First-principles data

[r²SCAN+rVV10] Rb3TaS4 (Pnma): unit cell volume = 1007 Å³, number of atoms in the cell = 32, volume per atom = 31.47 Å³
[r²SCAN+D3(BJ)] Bi2 Sb1 Te3 (P-3m1): unit-cell volume = 408.2 Å³, number of atoms in the cell = 12